First-principles data

Within DFT-PBEsol, NbSi2C3 [#44] (remark: without LO-TO splitting) is found to have a highest zone-center phonon frequency of 772 cm-1.

Within DFT-r2SCAN, CuPtPS2 [Cmc21] is found to have a bulk over shear modulus of 2.30, a longitudinal sound speed of 5.37 km/s, a transverse sound speed of 2.82 km/s, a mean sound speed of 3.15 km/s, a Debye temperature of 368 K and a minimum lattice thermal conductivity of 0.94 W/(m K).

Within DFT-r2SCAN, Fe2Tm3Ge3 [#63] is found to have a formation energy of -0.7 eV/atom.

Within DFT-r2SCAN, Ru2Ge [#62] is found to have a density of states within about 0.4 eV of the Fermi level of 0.824 states/eV per atom.

Within r2SCAN+rVV10, C17H9ClN2O2 [#2] is found to have an electrons per atom (filled shells, C 2p) of 2.7, a band centre from the valence band top (filled shells, C 2p) of -4.92 eV, an electrons per atom (filled shells, H 1s) of 0.7, a band centre from the valence band top (filled shells, H 1s) of -5.73 eV, an electrons per atom (filled shells, O 2p) of 4.6 and a band centre from the valence band top (filled shells, O 2p) of -3.44 eV.

ordered Ga0.5Al0.5P [#160] (under biaxial strain of -0.75% in the (0001) plane) was studied in GFN1-xTB (tight binding), where its lowest optical phonon at the zone centre (negative if imaginary) equals 81.94 cm⁻¹.

InFeNaF6 [#102] was studied in DFT-HSE06, where its sizes of the largest moments within atomic spheres (Fe) equals 3.49 μB.

Y7ScO12 [C2/c] (at 300 K) was studied in DFT-r2SCAN, where its cubic forces at classical thermal displacements percent of harmonic equals 14, its four phonon percent of heat carrying phonons scattering equals 2 and its tunnelling percent of conductivity equals 7.

Within r2SCAN+U, Co6Bi4O19 [#146] is found to have a sizes of spin moments (with spin-orbit coupling, Co) of 0.87 μB and a net spin moment (with spin-orbit coupling) of 8.00 μB per formula unit.

Within DFT-r2SCAN, AlCu2BS4 [#82] (T = 300 K) is found to have a frequency below which heat is carried (50%) of 42 cm-1 and a frequency below which heat is carried (90%) of 76 cm-1.

K2TlInTe4 [I-42m] was studied in DFT-HSE06, where its calculated band gap equals 1.1 eV.

Within DFT-r2SCAN, InCuMg2 [#38] is found to have a reflectance (450 nm) of 77 %, a reflectance (550 nm) of 73 %, a reflectance (633 nm) of 77 % and a reflectance (650 nm) of 77 %.

BrF5 [#14] was studied in DFT-HSE06, where its calculated band gap equals 5.4 eV.

Within DFT-r2SCAN, beta-MoGe2 (shear strain of +4.5% between the [001] and [100] directions) (remark: without LO-TO splitting) is found to have a highest zone-center phonon frequency of 267 cm-1.

Free holes in half-Heusler CoTiSb was studied in r2SCAN + SOC (remark: The undoped crystal's own electrons and holes change the coefficient by 10 μV/K or more up to 10¹⁸ per cm³ at 900 K, and the second set's often at heavier doping and lower temperature too. Those values hang on the gap, and on giving electrons and holes the same relaxation time. HSE06 gives these bands a gap of 1.40 eV), where its Seebeck coefficient at 900 K (doping 1e+18 per cm³) equals 509 μV/K, its Seebeck coefficient at 900 K (doping 1e+19 per cm³) equals 678 μV/K, its Seebeck coefficient at 900 K (doping 1e+20 per cm³) equals 488 μV/K and its Seebeck coefficient at 900 K (doping 1e+21 per cm³) equals 294 μV/K.

Within r2SCAN+rVV10, Zr2PI2 [#164] is found to have a nearest neighbours (Zr–P) of 2.58 Å and a nearest neighbours (Zr–I) of 3.04 Å.

Ag4GeSb3Te8 [#166] was studied in DFT-HSE06, where its formation energy equals -0.1 eV/atom.

Ga3Ir4Sc [#123] was studied in DFT-r2SCAN, where its mean Bader charge (Sc) equals 1.61 e, its mean Bader charge (Ir) equals -0.99 e and its mean Bader charge (Ga) equals 0.79 e.

CuSiPS [R3m] (on the lattice of CuSiAsS) was studied in DFT-r2SCAN, where its calculated band gap equals 0.4 eV.

Within DFT-r2SCAN, AlLaGe [#194] is found to have a colour CIELAB (L*) of 72, a colour CIELAB (a*) of 7, a colour CIELAB (b*) of 3 and a colour CIELAB (C*) of 7.

Within r2SCAN+rVV10 shifted to the HSE06 gap, LiCsSe [#129] is found to have a refractive index at 589 nm (across c) of 2.13 and a refractive index at 589 nm (along c) of 2.12.

The (001) facet of Ti2CrN3 [#71] was studied in DFT-PBEsol, where its work function equals 3.5 eV.

SrGe2Te3 [#164] was studied in DFT-r2SCAN (remark: without LO-TO splitting), where its highest zone-center phonon frequency equals 160 cm-1.

IrRu2Ti3 [#123] was studied in DFT-PBEsol, where its formation energy equals -0.8 eV/atom.